LDA run on MgIrGa in #107 finished: unit-cell volume = 87.82 Å³, number of formula units Z = 2